DFT results

Crystal & Space group & Functional & Result & experiment \\
\hline
Ca7MgSi4 & P-43m & PET-OMAD-S (machine-learned potential) & Hill-averaged shear modulus G_H 23.80 GPa; isotropic Young's modulus in the Voigt–Reuss–Hill (VRH) scheme 59.48 GPa; highest phonon frequency at q = 0 for the cell used in the calculation 248.9 cm^-1; ΔH_mix relative to Mg₂Si (Fm-3m) and Ca₂Si (Fm-3m) 11.69 meV/atom; Poisson's ratio (Hill) 0.250; longitudinal acoustic velocity (polycrystalline average) 5.943 km s⁻¹ & - \\
orthorhombic Sn₂STe & Pmc2₁ & GGA-PBEsol & Hill-averaged shear modulus G_H 19.54 GPa; isotropic Young's modulus in the Voigt–Reuss–Hill (VRH) scheme 48.92 GPa; Poisson's ratio (Hill) 0.252; longitudinal acoustic velocity (polycrystalline average) 3.156 km s⁻¹; S-wave velocity of the polycrystalline material 1.819 km s⁻¹; Debye characteristic temperature from elastic data 198.2 K & - \\
orthorhombic CaScAgTe₃ & Cmcm & GGA-PBEsol & Hill-averaged shear modulus G_H 12.86 GPa; isotropic Young's modulus in the Voigt–Reuss–Hill (VRH) scheme 35.32 GPa; Poisson's ratio (Hill) 0.373; longitudinal acoustic velocity (polycrystalline average) 3.247 km s⁻¹; S-wave velocity of the polycrystalline material 1.463 km s⁻¹ & - \\
monoclinic Ba₃In₂As₃P & Cm & SevenNet-0 (machine-learned potential) & Hill-averaged shear modulus G_H 9.21 GPa; isotropic Young's modulus in the Voigt–Reuss–Hill (VRH) scheme 24.45 GPa; highest phonon frequency at q = 0 for the cell used in the calculation 224.0 cm^-1; ΔH_mix relative to Ba₃In₂As₄ (C2/m) and Ba₃In₂P₄ (C2/m) 12.32 meV/atom; Poisson's ratio (Hill) 0.328; longitudinal acoustic velocity (polycrystalline average) 2.628 km s⁻¹ & - \\
TiRuIrIn & F-43m & PET-OMAD-S (machine-learned potential) & Hill-averaged shear modulus G_H 100.1 GPa; isotropic Young's modulus in the Voigt–Reuss–Hill (VRH) scheme 259.7 GPa; elastic stiffness coefficient c11 327.2 GPa; elastic stiffness coefficient c12 157.4 GPa; elastic stiffness coefficient c44 111.7 GPa; Poisson's ratio (Hill) 0.298 & - \\
monoclinic GaAlBP₃ & Cm & PET-OMAD-S (machine-learned potential) & Hill-averaged shear modulus G_H 58.88 GPa; isotropic Young's modulus in the Voigt–Reuss–Hill (VRH) scheme 147.7 GPa; Poisson's ratio (Hill) 0.254; Vickers hardness H_V from an empirical formula 8.890 GPa; longitudinal acoustic velocity (polycrystalline average) 7.394 km s⁻¹; S-wave velocity of the polycrystalline material 4.245 km s⁻¹ & - \\
cubic nickel digermanide (NiGe₂) & Fm-3m & MACE-MPA-0 (machine-learned potential) & Hill-averaged shear modulus G_H 34.90 GPa; isotropic Young's modulus in the Voigt–Reuss–Hill (VRH) scheme 94.96 GPa; elastic stiffness coefficient c11 174.6 GPa; elastic stiffness coefficient c12 82.97 GPa; elastic stiffness coefficient c44 29.05 GPa; Poisson's ratio (Hill) 0.361 & - \\
cubic Ir₇Al & Fm-3m & PET-MAD-S 1.6 (machine-learned potential) & Hill-averaged shear modulus G_H 161.1 GPa; isotropic Young's modulus in the Voigt–Reuss–Hill (VRH) scheme 400.2 GPa; elastic stiffness coefficient c11 413.0 GPa; elastic stiffness coefficient c12 181.8 GPa; elastic stiffness coefficient c44 201.2 GPa; Poisson's ratio (Hill) 0.242 & - \\
Co3Ag2Al & C2/m & PET-OMat-S (machine-learned potential) & Hill-averaged shear modulus G_H 41.22 GPa; isotropic Young's modulus in the Voigt–Reuss–Hill (VRH) scheme 111.8 GPa; Poisson's ratio (Hill) 0.356; longitudinal acoustic velocity (polycrystalline average) 4.681 km s⁻¹; S-wave velocity of the polycrystalline material 2.212 km s⁻¹; Debye characteristic temperature from elastic data 309.1 K & - \\
tetragonal Ba₄SSe₃ & P4/mmm & PET-OMAD-S (machine-learned potential) & Hill-averaged shear modulus G_H 21.20 GPa; isotropic Young's modulus in the Voigt–Reuss–Hill (VRH) scheme 53.97 GPa; elastic stiffness coefficient c11 66.20 GPa; elastic stiffness coefficient c12 38.49 GPa; elastic stiffness coefficient c13 13.77 GPa; elastic stiffness coefficient c33 91.50 GPa & - \\
hexagonal Al₃NP₂ & P6₃mc & GGA-PBEsol & Hill-averaged shear modulus G_H 46.88 GPa; isotropic Young's modulus in the Voigt–Reuss–Hill (VRH) scheme 122.1 GPa; elastic stiffness coefficient c11 160.0 GPa; elastic stiffness coefficient c12 70.63 GPa; elastic stiffness coefficient c13 62.20 GPa; elastic stiffness coefficient c33 220.4 GPa & - \\
monoclinic Y₄AlSiNO₈ & P2₁/c & r²SCAN & Hill-averaged shear modulus G_H 69.38 GPa; isotropic Young's modulus in the Voigt–Reuss–Hill (VRH) scheme 179.6 GPa; Poisson's ratio (Hill) 0.294; longitudinal acoustic velocity (polycrystalline average) 7.244 km s⁻¹; S-wave velocity of the polycrystalline material 3.909 km s⁻¹ & - \\
WZ gallium arsenide & - & MACE-MPA-0+D3(BJ) (machine-learned potential) & Hill-averaged shear modulus G_H 34.67 GPa; isotropic Young's modulus in the Voigt–Reuss–Hill (VRH) scheme 90.34 GPa; elastic stiffness coefficient c11 123.8 GPa; elastic stiffness coefficient c12 57.83 GPa; elastic stiffness coefficient c13 41.00 GPa; elastic stiffness coefficient c33 161.7 GPa & GaAs (F-43m): shear modulus = 46.6 GPa; GaAs (zincblende, F-43m): Young's modulus = 120 GPa \\
rhombohedral Al₂B₂P₃Sb & R3m & PET-OMAD-S (machine-learned potential) & Hill-averaged shear modulus G_H 54.01 GPa; isotropic Young's modulus in the Voigt–Reuss–Hill (VRH) scheme 136.6 GPa; elastic stiffness coefficient c11 170.3 GPa; elastic stiffness coefficient c12 56.90 GPa; elastic stiffness coefficient c13 48.25 GPa; elastic stiffness coefficient c33 229.2 GPa & - \\
tetragonal bismuth oxytelluride (Bi₂O₂Te) & I4/mmm & r²SCAN & Hill-averaged shear modulus G_H 35.42 GPa; isotropic Young's modulus in the Voigt–Reuss–Hill (VRH) scheme 92.58 GPa; elastic stiffness coefficient c11 152.5 GPa; elastic stiffness coefficient c12 68.27 GPa; elastic stiffness coefficient c13 46.69 GPa; elastic stiffness coefficient c33 108.5 GPa & - \\
orthorhombic ScIn₂N₃ & Imm2 & PET-OMAD-S (machine-learned potential) & Hill-averaged shear modulus G_H 44.37 GPa; isotropic Young's modulus in the Voigt–Reuss–Hill (VRH) scheme 119.8 GPa; Poisson's ratio (Hill) 0.350; longitudinal acoustic velocity (polycrystalline average) 5.757 km s⁻¹; S-wave velocity of the polycrystalline material 2.762 km s⁻¹; Debye characteristic temperature from elastic data 374.4 K & - \\
tetragonal AgSbAs₂ & I-42d & GGA-PBEsol & Hill-averaged shear modulus G_H 17.20 GPa; isotropic Young's modulus in the Voigt–Reuss–Hill (VRH) scheme 47.07 GPa; elastic stiffness coefficient c11 73.34 GPa; elastic stiffness coefficient c12 54.66 GPa; elastic stiffness coefficient c13 51.18 GPa; elastic stiffness coefficient c33 74.47 GPa & - \\
rhombohedral Mo₂Ti₃Mn & R-3m & SevenNet-l3i5 (machine-learned potential) & Hill-averaged shear modulus G_H 30.20 GPa; isotropic Young's modulus in the Voigt–Reuss–Hill (VRH) scheme 84.85 GPa; elastic stiffness coefficient c11 191.7 GPa; elastic stiffness coefficient c12 113.9 GPa; elastic stiffness coefficient c13 137.4 GPa; elastic stiffness coefficient c33 177.5 GPa & - \\
Mg3HgS4 & P-43m & PET-OMAD-S (machine-learned potential) & Hill-averaged shear modulus G_H 16.51 GPa; isotropic Young's modulus in the Voigt–Reuss–Hill (VRH) scheme 45.17 GPa; elastic stiffness coefficient c11 69.33 GPa; elastic stiffness coefficient c12 50.71 GPa; elastic stiffness coefficient c44 24.23 GPa; Poisson's ratio (Hill) 0.368 & - \\
orthorhombic Zr₂B₃ & Cmcm & PET-MAD-S 1.6 (machine-learned potential) & Hill-averaged shear modulus G_H 169.7 GPa; isotropic Young's modulus in the Voigt–Reuss–Hill (VRH) scheme 383.8 GPa; Poisson's ratio (Hill) 0.130; longitudinal acoustic velocity (polycrystalline average) 8.042 km s⁻¹; S-wave velocity of the polycrystalline material 5.243 km s⁻¹; Debye characteristic temperature from elastic data 756.9 K & - \\
monoclinic Ag₄Ba₂SrCaBi₄ & C2/m & SevenNet-0 (machine-learned potential) & Hill-averaged shear modulus G_H 13.21 GPa; isotropic Young's modulus in the Voigt–Reuss–Hill (VRH) scheme 34.96 GPa; Poisson's ratio (Hill) 0.324; longitudinal acoustic velocity (polycrystalline average) 2.632 km s⁻¹; S-wave velocity of the polycrystalline material 1.344 km s⁻¹; Debye characteristic temperature from elastic data 141.8 K & - \\
MgZnGa4O8 & R3m & PET-MAD-S 1.6 (machine-learned potential) & Hill-averaged shear modulus G_H 86.97 GPa; isotropic Young's modulus in the Voigt–Reuss–Hill (VRH) scheme 225.7 GPa; elastic stiffness coefficient c11 330.6 GPa; elastic stiffness coefficient c12 132.3 GPa; elastic stiffness coefficient c13 105.4 GPa; elastic stiffness coefficient c33 324.2 GPa & - \\
rhombohedral Cd₄HgS₄Se & R3m & PET-MAD-S 1.6 (machine-learned potential) & Hill-averaged shear modulus G_H 14.23 GPa; isotropic Young's modulus in the Voigt–Reuss–Hill (VRH) scheme 39.42 GPa; elastic stiffness coefficient c11 81.65 GPa; elastic stiffness coefficient c12 47.15 GPa; elastic stiffness coefficient c13 42.92 GPa; elastic stiffness coefficient c33 86.13 GPa & - \\
monoclinic PdPt₂PTe & P2₁/m & PET-OMat-S (machine-learned potential) & Hill-averaged shear modulus G_H 28.44 GPa; isotropic Young's modulus in the Voigt–Reuss–Hill (VRH) scheme 78.38 GPa; Poisson's ratio (Hill) 0.378; longitudinal acoustic velocity (polycrystalline average) 3.514 km s⁻¹; S-wave velocity of the polycrystalline material 1.557 km s⁻¹; Debye characteristic temperature from elastic data 197.7 K & - \\